Formula, Symmetry, Case, Theory, Remark, E_f [eV]
Sc4Ru3Pd, P4/mmm, "neutral Ru vacancy (site 1 of 3), 32-atom cell, from the pure elements", r²SCAN, -, 1.9
monoclinic GaIn₆Sn₂, "C2/m, no. 12", "neutral Ga on the Sn site, 27-atom supercell, elemental reference states", SCAN+rVV10, doubtful: it includes the strain energy of another functional's geometry, 0.1
monoclinic Hg₃Se₅Zn₂, "Cm, no. 8", "neutral vacant Hg site (site 2 of 3), 30-atom supercell, elemental reference states", PET-MAD-S 1.6 (machine-learned potential), -, 1.9
tetragonal MnPt₂Zr, "P4/mmm, no. 123", "neutral Pt on the Zr site, 32-atom supercell, elemental reference states", MACE-MPA-0 (machine-learned potential), -, 1.5
AuInCr4S8, F-43m, "neutral Au-on-Cr antisite, 28-atom cell, from the pure elements", PET-OMat-S (machine-learned potential), -, 2.8
monoclinic O₁₀Si₃SrY₂, "P2₁/m, no. 11", "neutral vacant Si site, Wyck. 4f, frac. coords [0.3, 0.56, 0.7], Si-rich regime", r²SCAN, -, 12.3
orthorhombic AsB₈N₃P₄, "Pmm2, no. 25", "neutral vacant B site (site 2 of 6), 64-atom supercell, elemental reference states", PET-OMat-S (machine-learned potential), -, 1.9
monoclinic Au₂K₂Te₄Th, "C2/m, no. 12", "neutral Au on the Th site, 36-atom supercell, elemental reference states", HSE06, doubtful: it includes the strain energy of another functional's geometry, 6.5
LiRuF6, P312, "neutral F vacancy, 24-atom cell, from the pure elements", PBEsol, -, 3.5